First-principles data

Calculations on AgMg$_{2}$InSe$_{4}$ [I$\bar{4}$2m, tetragonal] with r2SCAN meta-GGA yield a powder d of 9.88 pm/V, a largest d with pump and harmonic polarised alike of 13.5 pm/V and a Miller ratio of 0.102 pm/V.

With r2SCAN meta-GGA, we obtain for Ti$_{4}$Sb$_{2}$O$_{11}$ [C2/c, monoclinic] a density of 4.82 g/cm³, an energy above competing phases of 18 meV/atom and a cohesive energy of 5.98 eV/atom.

Calculations on MgCu$_{2}$Ga [P4/mmm, tetragonal] (shear strain of +1.2% between the [100] and [001] directions) with HSE06 hybrid DFT (remark: without LO-TO splitting) yield a top optical phonon of 288 cm⁻¹.

With r2SCAN meta-GGA, we obtain for Ca$_{3}$Pd$_{4}$Sn$_{7}$ [C2/m, monoclinic] an electrons per atom (filled shells, Pd 4d) of 9.4, a band centre from the Fermi level (filled shells, Pd 4d) of -3.42 eV, an electrons per atom (filled shells, Sn 5s) of 1.5, a band centre from the Fermi level (filled shells, Sn 5s) of -7.35 eV, an electrons per atom (filled shells, Sn 5p) of 2.9 and a band centre from the Fermi level (filled shells, Sn 5p) of -3.03 eV.

With r2SCAN+U+rVV10, we obtain for K$_{2}$Co(C$_{2}$O$_{4}$)$_{2}$·6H$_{2}$O [P2$_{1}$/c, monoclinic] an energy above hull of 39 meV/atom and a density of 2.13 g/cm³.

Calculations on CdUO$_{4}$ (cadmium monouranate) [Cmmm, orthorhombic] (300 K) with r2SCAN meta-GGA yield a frequency below which heat is carried in 100 nm grains (50%) of 72 cm-1 and a frequency below which heat is carried in 100 nm grains (90%) of 330 cm-1.

Calculations on RbYO2 [R-3m] with r2SCAN meta-GGA yield a density of 5.02 g/cm³, an energy above competing phases of -115 meV/atom and a cohesive energy of 5.59 eV/atom.

With HSE06 hybrid DFT, we obtain for La2CuPuS5 [Cmc21] a calculated band gap of 0.31 eV.